Calculations on Sn on Ga's site next to a vacancy of O in InGaZnO4 (P2/m) (an ordered alloy) with r²SCAN yield a metastable transition level above valence band (+3/+2) of 0.07 eV and a metastable transition level above valence band (+2/+1) of 0.12 eV.

With r²SCAN, we obtain for C on O's site next to Ca on Zr's site in monoclinic ZrO2 (P21/c) a metastable transition level above valence band (+4/+3) of 2.52 eV, a metastable transition level above valence band (0/-1) of 2.73 eV, a metastable transition level above valence band (-2/-3) of 2.95 eV and a metastable transition level above valence band (-3/-4) of 2.98 eV.

With HSE, we obtain for a Be-for-B substitution complexed with a B-on-N antisite defect (Be_B–B_N) in h-BN (remark: B_N–Be_B(+1) may not be converged) a metastable transition level above valence band (+2/+1) of 1.03 eV and a metastable transition level below conduction band (+2/+1) of 4.52 eV.